DFT results

Crystal	Space group	Case	Functional	Remark	Result
boron nitride	F4̄3m, No. 216	Agᵢ migration, zinc-blende, singly positive	r2SCAN meta-GGA	-	3D migration barrier 1.63 eV
hafnium oxide	-	fluorine–vacancy pair moving on the oxygen sublattice, polar orthorhombic, singly positive	r2SCAN meta-GGA	At the highest saddle the closed shell isn't the lowest electronic state; If the spin changes on the way, to 2 unpaired electrons, the barrier in r2SCAN could be as low as 2.42 eV; If the spin changes on the way, to 2 unpaired electrons, the barrier in HSE06 could be as low as 2.57 eV; In r2SCAN, in the smaller cell, this record's own spin lies at only 1.73 eV at the highest saddle of the path with 2 unpaired electrons; this method missed its lab check	migration barrier along [0 0 1] 2.74 eV